First-principles data

Within HSE12s, Zr2V2SnGe (Imma) is found to have a unit-cell volume (24 atoms) of 432.5 Å³. Pb2NH (R-3m) was studied in vdW-DF2, where its unit-cell volume (hexagonal axes) equals 246.6 Å³ and its number of formula units Z equals 3. Within PBEsol, TaAuAg (P4/nmm) is found to have a cell volume V (Z = 2) of 102.0 Å³ and a volume per atom of 17.00 Å³. Ti3Si (Pm-3n) was studied in PBEsol, where its cell volume V (8 atoms) equals 120.6 Å³. K2NaLiZn2Te4 (C222) was studied in r2SCAN, where its volume of the conventional unit cell equals 602.2 Å³ and its number of formula units Z equals 2. LiCrMo2O8 (C2/m) was studied in r2SCAN+U, where its unit cell volume equals 307.7 Å³ and its number of atoms in the cell equals 24. beta-quartz germanium oxide was studied in PBE, where its conventional cell volume (Z = 3) equals 149.9 Å³ and its volume per atom equals 16.66 Å³. PbSb2Te4 (I-4m2) was studied in PBE, where its unit cell volume (14 atoms) equals 493.2 Å³ and its volume per atom equals 35.23 Å³. Mg8Cu2AgIn3 (Cmmm) was studied in r2SCAN, where its unit cell volume (28 atoms) equals 577.1 Å³. Pd3NaAg2O6 (P2/m) was studied in SevenNet-0 (machine-learned potential), where its volume of the unit cell equals 168.9 Å³ and its number of atoms in the cell equals 12. Within r2SCAN, rutile vanadium dioxide is found to have a cell volume V (6 atoms) of 58.34 Å³ and a volume per atom of 9.724 Å³. ScAlAc2O6 (Fm-3m) was studied in PBE, where its unit cell volume (40 atoms) equals 510.0 Å³ and its volume per atom equals 12.75 Å³.